DFT results

Q: What does r2SCAN+rVV10 give for AuSbO (C2/c, #15)?
A: The magnetic moment is 0.00 μB/formula unit.

Task: estimate the DFT-r2SCAN result for Zr2Ni3O8 (C2/c, #15) (remark: another spin order may be lower).
Answer: magnetic moment 4.00 μB/formula unit

Task: estimate the DFT-r2SCAN result for Hf7ZrO16 (P-42m).
Answer: magnetic moment 0.00 μB/formula unit

Task: estimate the vdW-DF-cx result for CoPt3 (Pm-3m, #221).
Answer: magnetic moment 2.8 μB/formula unit

Q: What does r2SCAN+rVV10 give for TlBiHg2S4 (P2/c, #13)?
A: The magnetic moment is 0.00 μB/formula unit.

Task: estimate the MS-PBEl result for HfVSe3Te (Cm) (remark: another spin order may be lower).
Answer: magnetic moment 1.33 μB/formula unit

Q: What does DFT-r2SCAN give for Co2TlSe2 (I4/mmm, #139) (remark: doubtful: it relaxed to a cell whose proportions differ from the given one's by over 8%; other calculations of this phase find no net moment)?
A: The magnetic moment is 4.80 μB/formula unit.

Q: What does DFT (LDA) give for NiMnSb2O8 (Cmmm, #65) (remark: another spin order may be lower)?
A: The magnetic moment is 4.92 μB/formula unit.

Task: estimate the DFT (LDA) result for LaFe2Sn (P6_3/mmc, #194) (remark: another spin order may be lower).
Answer: magnetic moment 2.95 μB/formula unit

Task: estimate the DFT-r2SCAN result for Cs2Ti2O5 (C2/m).
Answer: magnetic moment 0.00 μB/formula unit

Q: What does r2SCAN+U give for K3NiF6 (potassium hexafluoronickelate(III)) (P4/m, #83) (remark: the magnetic order is undecided)?
A: The magnetic moment is 1.0 μB/formula unit.

Task: estimate the vdW-DF-cx result for HgTaS2 (P-6m2, #187).
Answer: magnetic moment 0.00 μB/formula unit

Task: estimate the DFT-r2SCAN result for CaRh6As4 (P-6m2).
Answer: magnetic moment 0.00 μB/formula unit

Task: estimate the r2SCAN+rVV10 result for Na2Ba3Po2F4 (I4/mmm).
Answer: magnetic moment 0.00 μB/formula unit

Q: What does DFT-PBEsol give for LaYPd2 (Amm2, #38)?
A: The magnetic moment is 0.00 μB/formula unit.

Q: What does r2SCANh give for alpha-copper(II) pyrovanadate?
A: The magnetic moment is 0.00 μB/formula unit.